Computed values

At the GGA-PBEsol level, monoclinic GaAl$_2$InPAs$_3$ (Pm) shows a conventional cell volume (8 atoms) of 186.7 Å³.

According to r²SCAN, BaZrWN4 (R-3) has a unit cell volume (hexagonal axes, Z = 6) of 759.8 Å³.

According to r²SCAN, trigonal strontium ruthenium oxide Sr$_4$Ru$_2$O$_9$ (P321) has a volume of the unit cell (Z = 3) of 654.3 Å³.

According to GGA-PBE, orthorhombic barium silicide BaSi (Cmcm) has a unit-cell volume of 252.3 Å³ and a number of formula units Z of 4.

At the MACE-MPA-0 (machine-learned potential) level, InBPSb (R3m) shows a cell volume (hexagonal axes) of 543.7 Å³, a number of atoms in the cell of 24 and a volume per atom of 22.65 Å³.

According to GGA-PBEsol, tetragonal Co$_2$ZnSn intermetallic (I4/mmm) has a unit-cell volume of 103.2 Å³ and a number of formula units Z of 2.

According to r²SCAN, LiBeH2 (P4/mmm) has a conventional cell volume of 28.08 Å³, a number of formula units Z of 1 and a volume per atom of 7.020 Å³.

According to HSE, monoclinic calcium aluminum titanium nitride CaAlTiN$_3$ (P2$_1$) has a cell volume V (Z = 2) of 156.1 Å³.